DFT results

r2SCAN run on Zn2Au10Sr in Fmmm, orthorhombic finished: interband ε2 (0.5 eV) = 93, interband ε2 (0.75 eV) = 64, interband ε2 (1 eV) = 49, interband ε2 (1.25 eV) = 39, interband ε2 (1.5 eV) = 28, interband ε2 (2 eV) = 12
r2SCAN run on Ti4PdIn in P4/mmm finished: interband ε2 (0.5 eV) = 36, interband ε2 (0.75 eV) = 31, interband ε2 (1 eV) = 36, interband ε2 (1.25 eV) = 32, interband ε2 (1.5 eV) = 31, interband ε2 (2 eV) = 28
r2SCAN run on Ga4Pd3Ca2 in Cmce, orthorhombic finished: interband ε2 (3 eV) = 7.5, interband ε2 (5 eV) = 5.5
r2SCAN run on Mo2W2V in C2/m, monoclinic finished: interband ε2 (3 eV) = 22, interband ε2 (5 eV) = 21
r2SCAN run on Ni2Y2Si in C2/c, monoclinic finished: interband ε2 (0.5 eV) = 82, interband ε2 (0.75 eV) = 49, interband ε2 (1 eV) = 31, interband ε2 (1.25 eV) = 25, interband ε2 (1.5 eV) = 25, interband ε2 (2 eV) = 17
r2SCAN+rVV10 run on MgY6Te8 in Fm-3m, cubic finished: interband ε2 (3 eV) = 5.2, interband ε2 (5 eV) = 8.4
r2SCAN run on Rh2BaP2 in C2/c, monoclinic finished: interband ε2 (3 eV) = 9.4, interband ε2 (5 eV) = 6.4
r2SCAN run on Zn6Sc2Ca in P6/mmm, hexagonal finished: interband ε2 (0.5 eV) = 87, interband ε2 (0.75 eV) = 58, interband ε2 (1 eV) = 25, interband ε2 (1.25 eV) = 20, interband ε2 (1.5 eV) = 19, interband ε2 (2 eV) = 10
r2SCAN run on AuThSi in P-6m2, hexagonal finished: interband ε2 (0.5 eV) = 6.6, interband ε2 (0.75 eV) = 13, interband ε2 (1 eV) = 22, interband ε2 (1.25 eV) = 30, interband ε2 (1.5 eV) = 16, interband ε2 (2 eV) = 15
r2SCAN run on Al4ZnNi2Hf in I4/mmm, tetragonal finished: interband ε2 (3 eV) = 17, interband ε2 (5 eV) = 11
r2SCAN run on Rh2NbMg in I4/mmm, tetragonal finished: interband ε2 (3 eV) = 26, interband ε2 (5 eV) = 9.9
r2SCAN run on NiYbH3 in Pm-3m, cubic finished: interband ε2 (0.5 eV) = 103, interband ε2 (0.75 eV) = 27, interband ε2 (1 eV) = 6.1, interband ε2 (1.25 eV) = 2.1, interband ε2 (1.5 eV) = 1.0, interband ε2 (2 eV) = 4.8
r2SCAN run on AlGaZn2Y4 in R-3m, rhombohedral finished: interband ε2 (3 eV) = 17, interband ε2 (5 eV) = 5.1
r2SCAN run on InRhCa4 in C2/c, monoclinic finished: interband ε2 (0.5 eV) = 58, interband ε2 (0.75 eV) = 54, interband ε2 (1 eV) = 38, interband ε2 (1.25 eV) = 26, interband ε2 (1.5 eV) = 20, interband ε2 (2 eV) = 11
r2SCAN run on Cu3SiS4 in I-42m finished: interband ε2 (3 eV) = 0.29, interband ε2 (5 eV) = 8.7
r2SCAN run on Ga2PtMgSr in Imm2, orthorhombic finished: interband ε2 (3 eV) = 9.6, interband ε2 (5 eV) = 4.7